DFT results

Pd2SeI2 [I41/amd], (103) surface, slab: large / the study of adsorption in HSE06+D4 (starting from r2SCAN's structures) / HSE06-D4 adsorption energy of CO -1.42 eV